Simulation summary

| crystal | symmetry | system | functional | remark | result |
|---|---|---|---|---|---|
| NbRh2Zn | P4/mmm | - | PET-MAD-S 1.6 (machine-learned potential) | - | lowest optical phonon frequency at Γ (imaginary shown as negative) 119.9 cm⁻¹ |
| trigonal HfTi4Se10 | P-3m1, No. 164 | - | r2SCAN+rVV10 | - | reflectance at 450 nm 30 %; reflectance at 550 nm 40 %; reflectance at 633 nm 46 %; reflectance at 650 nm 47 % |
| minrecordite CaZn(CO3)2 | - | native oxygen interstitial (O_i) | r2SCAN with HSE06 band edges | - | (+1/0) charge transition level above the VBM 0.87 eV; (+1/0) charge transition level below the CBM 5.31 eV; (0/-1) charge transition level above the VBM 2.71 eV; (0/-1) charge transition level below the CBM 3.47 eV; (-1/-2) charge transition level above the VBM 2.77 eV; (-1/-2) charge transition level below the CBM 3.41 eV |
| tetragonal ScAlN2 | P-4m2, No. 115 | - | r2SCANh | - | calculated band gap 3.2 eV |
| NaOCN | R3m | - | r2SCAN | - | hole polaron level depth (ε_pol − E_VBM) 2.23 eV; self-trapped hole (STH) binding energy 0.682 eV |
| Cu2Sb-type MnAlGe | P4/nmm, No. 129 | - | MACE-MPA-0 (machine-learned potential) | - | lowest optical phonon frequency at Γ (imaginary shown as negative) 122.1 cm⁻¹ |
| monoclinic In3Ga4SbAs6 | Cm, No. 8 | -1% biaxial strain in the (001) plane | r2SCAN | - | d_max from Ga to its first coordination shell 2.615 angstrom; out-of-plane strain ε_⊥ for the (001) orientation 0.573 % |
| rhombohedral Ca3MnCl8 | R-3m, No. 166 | - | r2SCAN+U+rVV10 | - | monolayer thickness t (top to bottom atomic plane) 2.89 angstrom; layer strain upon isolation from the bulk -0.6 %; d_interlayer (bulk) 5.71 angstrom; closest interlayer contact distance 3.64 angstrom |
| orthorhombic NaCaVO4 | Cmcm, No. 63 | - | r2SCAN | - | E_hull 13 meV per atom; E_coh 5.59 eV/atom; D_calc 3.05 g/cc |
| MgCdZnSe3 | P63mc | at 6 GPa | HSE06 | - | calculated minimum direct energy gap 2.384 eV; median energy of optical transitions 7.059 eV |
| orthorhombic Ca2Ag5Au4 | Fmmm, No. 69 | - | r2SCAN | - | mean Ca Bader volume 15.1 Å3; mean Ag Bader volume 21.6 Å3; mean Au Bader volume 24.8 Å3 |
| tetragonal Rb4RhSbCl12 | P4/mmm, No. 123 | - | r2SCAN+rVV10 | - | per-atom electron population of the occupied Rb(4p) states 6.0; occupied Rb 4p band centre relative to the VBM -9.82 eV; per-atom electron population of the occupied Rh(4d) states 7.6; occupied Rh 4d band centre relative to the VBM -1.95 eV; per-atom electron population of the occupied Sb(5s) states 0.9; occupied Sb 5s band centre relative to the VBM -10.13 eV |
| monoclinic Sc2Bi4O9 | C2/m, No. 12 | - | MACE-MPA-0 (machine-learned potential) | - | lowest optical phonon frequency at Γ (imaginary shown as negative) 35.64 cm⁻¹ |
| tetragonal Mg4Ag3 | I4/mmm, No. 139 | - | r2SCAN | - | calculated band gap 0.0 eV |
| trigonal AlGeO3 | P-31m, No. 162 | carbon substitutional on oxygen (CO), in the growth that favours it most | r2SCAN with HSE06 band edges | - | defect formation energy E^f for a mid-gap Fermi level 5.47 eV |
| monoclinic Y4GeTe4 | C2/m, No. 12 | boron substitutional on germanium (BGe), in the growth that favours it most | r2SCAN+rVV10 with HSE06 band edges | further charges may be stable | formation energy at the VBM for charge state -1 2.53 eV |
| monoclinic Li2SO4·H2O | P2_1, No. 4 | - | r2SCAN | - | root-mean-square displacement of Li along one axis at 0 K 0.084 angstrom; root-mean-square displacement of H along one axis at 0 K 0.156 angstrom; root-mean-square displacement of S along one axis at 0 K 0.046 angstrom; root-mean-square displacement of O along one axis at 0 K 0.070 angstrom |
| spinel CdGa2O4 | Fd-3m | - | r2SCAN | - | nearest-neighbour Ga–O distance 2.01 angstrom; nearest-neighbour Cd–O distance 2.13 angstrom |
| rhombohedral LaGaN(01-12) slab | R-3m, No. 166 | terminated by La over Ga | r2SCAN | - | surface energy 1.0 J m⁻² |
| tetragonal CaSrTi2O6 | I-42m, No. 121 | at 4 GPa | evGW@r2SCAN | - | calculated minimum direct energy gap 4.707 eV |
| monoclinic BiCuO2 | P2_1/m, No. 11 | - | r2SCAN+rVV10 | - | compression modulus 56 GPa |
| double perovskite Ba2MgMoO6 | - | - | r2SCAN | - | E_hull 0.0 meV per atom; E_coh 5.74 eV/atom; D_calc 6.14 g/cc |
| monoclinic HfZr2O6 | Cm, No. 8 | - | BLYP | - | calculated minimum direct energy gap 4.075 eV |
| monoclinic K6OBr2Cl2 | C2/m, No. 12 | - | r2SCAN+rVV10 | - | Bader partial charge averaged over K sites 0.82 e; Bader partial charge averaged over O sites -1.52 e; Bader partial charge averaged over Br sites -0.84 e; Bader partial charge averaged over Cl sites -0.85 e |